In1 Lu1 O3 (space group No. 161) was studied in HSE06, where its cell volume V (hexagonal axes) equals 396.9 Å³, its number of formula units Z equals 6 and its volume per atom equals 13.23 Å³. Ga9 Rh2 Sr3 (space group No. 71) was studied in r2SCAN, where its cell volume V equals 568.1 Å³ and its number of formula units Z equals 2.